DFT results

crystal, symmetry, theory, result
La₂Pt₅Si₂, P4/mmm, r2SCAN meta-GGA, unit-cell volume 168.2 Å³; number of atoms in the cell 9
C40 CrSi₂, P6₂22, DFT (PBEsol), unit-cell volume (9 atoms) 104.3 Å³
HgCdZn₂Te₄, P-4m2, r2SCAN meta-GGA, unit cell volume (8 atoms) 254.6 Å³
HfTeF₂, Pmmn, DFT (PBEsol), unit cell volume 119.9 Å³; number of formula units Z 2; volume per atom 14.98 Å³